[DFT (PBEsol)] Fe2Rh5Cu (space group I4/mmm, No. 139): conventional cell volume = 205.6 Å³, number of formula units Z = 2